Simulation summary

Mg3CdAs8 [C222] was studied in GGA-PBEsol, where its orientation-averaged linear thermal expansion coefficient α_L(300 K) equals 6.220 10⁻⁶/K, its Grüneisen coefficient at a temperature of 300 K equals 0.470, its isobaric heat capacity at 300 K equals 281.5 J/(mol K) and its entropy at 298.15 K equals 425.0 J/(mol K).